DFT results

LDA against the same mixture gives Ru$_{7}$B$_{3}$ [P6$_{3}$mc] (compare: mixture) a LDA decomposition energy (compound minus competing-phase mixture) of 83 meV atom⁻¹.

LDA against the same mixture gives TaReGe [Ima2] (compare: mixture) a LDA decomposition energy (compound minus competing-phase mixture) of 40 meV atom⁻¹.

LDA against the same mixture predicts that KBe$_{4}$SbO$_{7}$ [P6$_{3}$mc] (compare: mixture) has a LDA decomposition energy (compound minus competing-phase mixture) of -32 meV atom⁻¹.

LDA against the same mixture gives NaIn$_{2}$PS$_{2}$ [I-4m2] (compare: mixture) a LDA decomposition energy (compound minus competing-phase mixture) of 68 meV atom⁻¹.

LDA against the same mixture predicts that Pb$_{2}$S$_{3}$ [Pnma] (compare: mixture) has a LDA decomposition energy (compound minus competing-phase mixture) of 133 meV atom⁻¹.

LDA against the same mixture predicts that Th3C2As [P-3m1] (compare: mixture) has a LDA decomposition energy (compound minus competing-phase mixture) of 11 meV atom⁻¹.

LDA against the same mixture predicts that PbSnTe$_{4}$ [P3m1] (compare: mixture) has a LDA decomposition energy (compound minus competing-phase mixture) of 97 meV atom⁻¹.

LDA against the same mixture predicts that LiLaO$_{2}$ [P2$_{1}$/c] (compare: mixture) has a LDA decomposition energy (compound minus competing-phase mixture) of -6 meV atom⁻¹.

LDA against the same mixture gives cubic perovskite barium lithium fluoride (compare: mixture) a LDA decomposition energy (compound minus competing-phase mixture) of -26 meV atom⁻¹.

LDA against the same mixture predicts that LiCa$_{2}$Pd$_{2}$ [Immm] (compare: mixture) has a LDA decomposition energy (compound minus competing-phase mixture) of -24 meV atom⁻¹.

LDA against the same mixture gives trigonal LaPrN2 [P3m1, trigonal] (compare: mixture) a LDA decomposition energy (compound minus competing-phase mixture) of 71 meV atom⁻¹.

LDA against the same mixture gives SrIn$_{3}$ [I4/mcm] (compare: mixture) a LDA decomposition energy (compound minus competing-phase mixture) of 46 meV atom⁻¹.

LDA against the same mixture predicts that V2B3 [Cmcm] (compare: mixture) has a LDA decomposition energy (compound minus competing-phase mixture) of -4 meV atom⁻¹.